1. Nb4VS8 (space group P63/mmc): r2SCAN relative change in magnetic moment per unit volumetric strain, (dM/M)/(dV/V) 1.08, bulk modulus 84.5 GPa
2. orthorhombic SnWTi6 (space group Amm2): r2SCAN relative change in magnetic moment per unit volumetric strain, (dM/M)/(dV/V) 2.82, bulk modulus 126 GPa
3. triclinic Al7Mo4Ce4C3 (space group P-1): r2SCAN relative change in magnetic moment per unit volumetric strain, (dM/M)/(dV/V) 3.49, bulk modulus 106 GPa
4. cubic VBaO3: r2SCAN+U relative change in magnetic moment per unit volumetric strain, (dM/M)/(dV/V) 1.06, bulk modulus 184 GPa
5. triclinic VTi4 (space group P-1): r2SCAN relative change in magnetic moment per unit volumetric strain, (dM/M)/(dV/V) 3.85, bulk modulus 110 GPa
6. Ce3Al (space group P63/mmc): r2SCAN relative change in magnetic moment per unit volumetric strain, (dM/M)/(dV/V) 2.21, bulk modulus 39.2 GPa
7. ScZr3Zn8 (space group R3m): r2SCAN relative change in magnetic moment per unit volumetric strain, (dM/M)/(dV/V) 0.37, bulk modulus 107 GPa
8. CaFeCoGe2 (space group I-4m2): r2SCAN relative change in magnetic moment per unit volumetric strain, (dM/M)/(dV/V) 1.45, bulk modulus 83.8 GPa